When C₁₀H₁₇Cl₄N₃V [P1̄] is calculated with r2SCAN+rVV10, the mean Bader basin volume (N) is 12.1 Å³, the mean Bader basin volume (H) is 6.3 Å³, the mean Bader basin volume (V) is 9.1 Å³, the mean Bader basin volume (C) is 9.9 Å³ and the mean Bader basin volume (Cl) is 31.3 Å³.
When CsMnPuF6 [P312] is calculated with r2SCAN+U, the mean Bader basin volume (Cs) is 38.6 Å³, the mean Bader basin volume (Mn) is 10.3 Å³, the mean Bader basin volume (Pu) is 20.1 Å³ and the mean Bader basin volume (F) is 18.0 Å³.
When Tl₂HgCl₄ [Pbam] is calculated with r2SCAN+rVV10, the mean Bader basin volume (Tl) is 31.2 Å³, the mean Bader basin volume (Hg) is 20.2 Å³ and the mean Bader basin volume (Cl) is 28.7 Å³.
When La₅Rh₂Pt₂ [Cmce] is calculated with r2SCAN, the mean Bader basin volume (La) is 22.6 Å³, the mean Bader basin volume (Rh) is 27.1 Å³ and the mean Bader basin volume (Pt) is 32.8 Å³.
We ran r2SCAN on K₂Na₂Eu₄Nb₂O₁₃ [C2/c] and found that its mean Bader basin volume (K) is 19.2 Å³, its mean Bader basin volume (Na) is 8.0 Å³, its mean Bader basin volume (Eu) is 15.5 Å³, its mean Bader basin volume (Nb) is 10.2 Å³ and its mean Bader basin volume (O) is 15.7 Å³.
We ran r2SCAN+rVV10 on C₁₀H₁₄BrN₃O₂ [Cc] and found that its mean Bader basin volume (C) is 9.9 Å³, its mean Bader basin volume (H) is 4.7 Å³, its mean Bader basin volume (O) is 20.0 Å³, its mean Bader basin volume (N) is 13.6 Å³ and its mean Bader basin volume (Br) is 40.6 Å³.
When CuAu₄Sn [Pmmm] is calculated with r2SCAN, the mean Bader basin volume (Cu) is 11.0 Å³, the mean Bader basin volume (Au) is 19.2 Å³ and the mean Bader basin volume (Sn) is 19.4 Å³.
We ran r2SCAN on BiMo₂S₂ [P2₁/m] and found that its mean Bader basin volume (Bi) is 28.6 Å³, its mean Bader basin volume (Mo) is 14.6 Å³ and its mean Bader basin volume (S) is 21.7 Å³.
When Sr4ZnFe3O12 [Im-3m] is calculated with r2SCAN+U, the mean Bader basin volume (Sr) is 15.2 Å³, the mean Bader basin volume (Zn) is 7.7 Å³, the mean Bader basin volume (Fe) is 6.4 Å³ and the mean Bader basin volume (O) is 11.8 Å³.
When SrYAuTe3 [Pnma] is calculated with r2SCAN+rVV10, the mean Bader basin volume (Sr) is 20.4 Å³, the mean Bader basin volume (Y) is 16.1 Å³, the mean Bader basin volume (Au) is 25.8 Å³ and the mean Bader basin volume (Te) is 39.7 Å³.
When Sr₅Ca₇ [Pmm2] is calculated with r2SCAN, the mean Bader basin volume (Sr) is 40.0 Å³ and the mean Bader basin volume (Ca) is 53.7 Å³.
When Hf₂Rh₆B [Fm3̄m] is calculated with r2SCAN, the mean Bader basin volume (Hf) is 12.2 Å³, the mean Bader basin volume (Rh) is 16.2 Å³ and the mean Bader basin volume (B) is 5.5 Å³.